Computed values

According to OFR2, Al2 In1 P2 Sb1 [P3m1, #156] has a unit-cell volume (6 atoms) of 147.2 Å³.

At the SevenNet-l3i5 (machine-learned potential) level, Hg1 O2 Zn1 [P3m1, #156] shows a unit cell volume of 60.83 Å³, a number of formula units Z of 1 and a volume per atom of 15.21 Å³.

At the PBE level, B1 Ge1 Li1 O4 [I-4, #82] shows a cell volume of 144.8 Å³ and a number of formula units Z of 2.

According to rev-vdW-DF2, Hg1 O6 Se1 W1 [P-42₁m, #113] has a cell volume of 249.0 Å³ and a number of atoms in the cell of 18.

At the r²SCAN level, As3 Sc4 Se1 [Pm-3m, #221] shows a volume of the conventional unit cell of 163.5 Å³, a number of atoms in the cell of 8 and a volume per atom of 20.44 Å³.

According to r²SCAN+U, Fe1 Mg1 O2 [Amm2, #38] has a volume of the conventional unit cell of 91.92 Å³ and a number of formula units Z of 2.

According to PBE, Cu6 P5 Sr2 [I4/mmm, #139] has a unit-cell volume (Z = 2) of 418.8 Å³.

At the PBEsol level, Ca1 Ir2 O6 [P-31m, #162] shows a unit-cell volume (Z = 1) of 114.1 Å³.

At the HSE06 level, In1 Sn1 [Pmmn, #59] shows a cell volume of 107.3 Å³, a number of formula units Z of 2 and a volume per atom of 26.82 Å³.

According to r²SCAN, Co1 S4 Zr2 [Cm, #8] has a unit cell volume of 272.2 Å³ and a number of formula units Z of 2.

According to PBE, Mo1 O7 Sr3 Ti1 [I4mm, #107] has a cell volume (24 atoms) of 322.2 Å³ and a volume per atom of 13.43 Å³.

At the r²SCAN+rVV10 level, Ac1 Br1 S1 [Pnma, #62] shows a unit cell volume of 342.0 Å³ and a number of formula units Z of 4.

At the r²SCAN level, Zr3NbRu2 [P4/mmm] shows a unit cell volume (6 atoms) of 109.9 Å³ and a volume per atom of 18.31 Å³.

At the PBE level, MgAu3Ga2 [P-3m1] shows a volume of the conventional unit cell of 107.2 Å³ and a number of atoms in the cell of 6.

According to LDA, Al2 Cu1 Ni1 [P4/mmm, #123] has a volume of the unit cell of 47.26 Å³ and a number of formula units Z of 1.

According to r²SCAN+rVV10, Se2 Te1 [Pbca, #61] has a conventional cell volume (Z = 4) of 373.3 Å³.

According to r²SCAN+D3, Cl8 O1 Sb2 [P-1, #2] has a cell volume of 601.5 Å³, a number of formula units Z of 2 and a volume per atom of 27.34 Å³.

At the r²SCAN+D3(BJ)-ATM level, MgBe2N2 [P-3m1] shows a cell volume (Z = 1) of 37.50 Å³.

According to r²SCAN, Au4 S3 Sr1 [C2/m, #12] has a conventional cell volume (160 atoms) of 4106 Å³ and a volume per atom of 25.66 Å³.

According to r²SCAN, Ca1 S4 Sc2 [C2/m, #12] has a unit cell volume of 639.5 Å³ and a number of atoms in the cell of 28.

According to r²SCAN, alpha-PbO2-type calcium chloride has a cell volume of 333.4 Å³ and a number of atoms in the cell of 12.

According to r²SCAN+rVV10, beta-sodium disulfide has a unit cell volume (Z = 2) of 172.2 Å³.

At the MACE-MPA-0 (machine-learned potential) level, Cd1 Pd8 [I4/mmm, #139] shows a cell volume (18 atoms) of 286.8 Å³.

At the PBEsol level, Au1 Ba1 Sn1 [P6₃/mmc, #194] shows a volume of the conventional unit cell of 184.3 Å³ and a number of formula units Z of 2.

According to SCAN+rVV10, In1 Pd1 Sn4 [P4/mmm, #123] has a unit cell volume of 154.8 Å³ and a number of atoms in the cell of 6.

According to r²SCAN, Co2 N3 Ti3 Zn1 [P4/mmm, #123] has a unit cell volume of 91.98 Å³ and a number of formula units Z of 1.

According to r²SCAN+rVV10, zircon-type europium arsenate has a volume of the conventional unit cell of 326.6 Å³ and a number of formula units Z of 4.

At the r²SCAN+U level, Ba3 La1 Mn2 O8 [Amm2, #38] shows a cell volume of 407.7 Å³, a number of formula units Z of 2 and a volume per atom of 14.56 Å³.

According to MACE-MPA-0 (machine-learned potential), Bi1 Fe1 Na2 O4 [P2/m, #10] has a unit cell volume (8 atoms) of 106.6 Å³ and a volume per atom of 13.32 Å³.

According to PBEsol, Hg1 Pb1 Te2 [C2/m, #12] has a unit-cell volume (16 atoms) of 480.2 Å³.

At the r²SCAN level, CoCN₂ (cobalt carbodiimide) [P6₃/mmc, #194] shows a cell volume V (Z = 2) of 70.74 Å³ and a volume per atom of 8.842 Å³.

According to PBEsol, Al2 Ga2 O8 Si1 [C2/m, #12] has a unit cell volume of 259.9 Å³, a number of formula units Z of 2 and a volume per atom of 9.995 Å³.